Calculated properties

Formula & Symmetry & Case & Functional & Remark & Result \\
\hline
Ti2Se3 & R-3m & +1% uniaxial strain along [11-20] & PBEsol+DMFT & - & electronic specific-heat coefficient γ 8.150 mJ/(mol K²) \\
melt-quenched amorphous Sn-Zn-Ga-O (cation ratio Sn:Zn:Ga = 38:36:26) & - & - & r²SCAN+rVV10 & a learned potential made the glass & vibrational entropy at 300 K 2.50 k_B per atom; zero-point vibrational energy 65.9 meV per atom \\
Sc2TiO5 & Pnma & - & r2SCAN & - & S$_{vib}$ at 50 K 7.2 J/(mol K); S$_{vib}$ at 100 K 30.4 J/(mol K); S$_{vib}$ at 200 K 88.8 J/(mol K); S$_{vib}$ at 298 K 142.4 J/(mol K); S$_{vib}$ at 600 K 261.6 J/(mol K); S$_{vib}$ at 1000 K 358.4 J/(mol K) \\
Hf6CoIn2 & P-62m & - & PBEsol+DMFT & - & electronic specific-heat coefficient γ 28.458 mJ/(mol K²) \\